O8 P2 Rb2 U1 [P3̄, No. 147]
functional: r²SCAN+U
hole eff. mass (ab plane): 20 m_0

Na2CdUS4 [P2/m]
functional: DFT-r2SCAN
m*h,b: 0.80 m_0

CsKSnF4 [I4mm]
functional: r²SCAN+rVV10
hole eff. mass (ab plane): 1.5 m_0

Cu2 Mg1 O8 P2 [C2, No. 5]
functional: DFT-r2SCAN
m*h (3° off [101̄]): 3.5 m_0
m*h,b: 4.3 m_0
m*h (3° off [101]): 14 m_0

C₁₇H₁₈Br₂N₂O [C2/c, No. 15]
functional: r²SCAN+rVV10
m*h (2° off [101̄]): 4.8 m_0
m*h (18° off [101]): 6.6 m_0
m*h,b: 14 m_0

TiSn(BO3)2 [R-3]
functional: DFT-r2SCAN
hole eff. mass (ab plane): 1.4 m_0
c-axis hole mass mh,c: 1.2 m_0

Mg2SnNb2O8 [C2/c]
functional: DFT-r2SCAN
hole eff. mass (19° from c): 3.6 m_0
effective hole mass along a direction tilted 19° from the normal to the b–c plane: 5.0 m_0
m*h,b: 11 m_0

C8H8N4O2 [P-1]
functional: r²SCAN+rVV10
m*h (17° off [011]): 2.0 m_0
m*h (4° off [011̄]): 3.4 m_0
effective hole mass along a direction tilted 5° from the normal to the b–c plane: 50 m_0

strontium thiogallate [I422, No. 97]
functional: DFT-r2SCAN
hole eff. mass (ab plane): 0.87 m_0
c-axis hole mass mh,c: 1.3 m_0

C18H16Ge [C2/c]
functional: r²SCAN+rVV10
m*h (24° off [101]): 3.1 m_0
m*h,b: 14 m_0
m*h (∥ [101̄]): 35 m_0

FrOH·H₂O [Cmc2₁, No. 36]
functional: DFT-r2SCAN
hole effective mass along a: 8.1 m_0
c-axis hole mass mh,c: 21 m_0
m*h,b: 26 m_0

Cd1 F6 Ga1 Li1 [P3̄1c, No. 163]
functional: DFT-r2SCAN
hole eff. mass (ab plane): 2.6 m_0
c-axis hole mass mh,c: 1.7 m_0